First-principles data

We ran MS-PBEl on SnCuSb [Pmn2<sub>1</sub>, orthorhombic] and found that its density of states within about 0.2 eV of the Fermi level is 0.396 states/eV per atom.
We ran PBEsol+DMFT at 600 K with a fixed double counting, paramagnetic on Ti<sub>3</sub>C<sub>2</sub>N [P-3m1, trigonal] (double counting: fixed, bands: pbesol, kelvin: 600) and found that its paramagnet's gap by DMFT is 0.0 eV, its mass enhancement by DMFT is 1.10, its electronic heat capacity coefficient γ by DMFT, per formula unit is 3.4 mJ/(mol K²), its paramagnet's largest lasting local moment along one axis by DMFT is 0.03 μB and its largest instantaneous local moment along one axis by DMFT is 1.50 μB.
We ran r2SCAN+rVV10 on the Sb<sub>2</sub>TeSe<sub>2</sub>(0001) surface [R-3m, rhombohedral] and found that its surface energy is 0.2 J/m².
We ran r2SCAN+rVV10 on CdBi<sub>2</sub>Te<sub>4</sub> [R-3m, rhombohedral] and found that its shear modulus is 17 GPa and its Young's modulus is 43 GPa.
When PtN2O7 [P-1] is calculated with r2SCAN+rVV10, the net magnetic moment is 0.0 μB per atom.
We ran r2SCAN+rVV10 on the cubic InP(110)/zinc-blende BeTe(110) interface and found that its work of separation is 1.48 J/m², its shortest distance across is 2.13 Å and its interface dipole is -0.03 eV.
We ran DFT-HSE06 on N on S's site in Ag2BeGeS4 [I-4] and found that its transition level above valence band (0/-1) is 0.52 eV and its transition level below conduction band (0/-1) is 2.14 eV.
We ran HLE16 on Ba2Pd2SeS3 [Pm] and found that its calculated band gap is 0.7 eV.